Computed values

| Formula | Space group | System | Theory | Remark | Result |
|---|---|---|---|---|---|
| monoclinic palladium hafnium fluoride (Pd2HfF8) | C2/m, #12 | - | DFT-r2SCAN | - | mean field temperature 355 K; Curie Weiss temperature -331 K; magnon bandwidth 95 meV; fastest magnon speed 60 km/s |
| triclinic gallium chloride (GaCl3) | P-1, #2 | at a pressure of 3 GPa | DFT (LDA) | doubtful | lowest optical phonon at the zone centre (negative if imaginary) 57.06 cm⁻¹ |
| monoclinic KTbP4O12 | P21, #4 | - | DFT-r2SCAN | - | elastic constant (C46) -4.0 GPa |
| half-Heusler YPdSb | F-43m | Pd vacancy, in the growth that favours it most | r²SCAN with HSE06 band edges | - | formation energy with Fermi level in mid gap 0.37 eV |